Computed values

* TlAcOBr2 in P4/nmm: r2SCAN+rVV10 shifted to the HSE06 gap refractive index at long wavelengths 2.02, electronic permittivity 4.09, refractive index at 589 nm 2.10, birefringence at long wavelengths 0.118, birefringence at 589 nm 0.143, Abbe number 18
* MgIn2N2 in R-3m: r2SCAN shifted to the HSE06 gap refractive index at long wavelengths 2.89, electronic permittivity 8.38, refractive index at 589 nm 3.05, birefringence at long wavelengths 0.434, birefringence at 589 nm 0.298, onset of direct absorption at 1 per μm 1.16 eV